Calculated properties

BaRuZnGe2 [I-4m2] / DFT-r2SCAN / resistivity times mean free path, ρλ (along c) 59.02 10⁻¹⁶ Ω m²
TiAl₃/InP(100) contact / r2SCAN with HSE06 band edges (remark: this method failed its lab check) / electron barrier 0.32 eV / hole barrier 1.02 eV
RhNiAg4 [Pmmm] / PBEsol+DMFT / largest lasting moment of a d shell in the paramagnet 0.604 μB / largest instantaneous moment of a d shell 1.163 μB
Be1 H2 O2 [P2₁2₁2₁, No. 19] / DFT-r2SCAN / shear modulus 41.7 GPa / Young's modulus 101 GPa / Poisson ratio 0.21 / density 1.97 g/cm³ / hydrostatic bulk modulus 56.1 GPa / universal anisotropy index 0.83 [expt.: density = 1.92 g/cm³ (behoite (β), natural mineral)]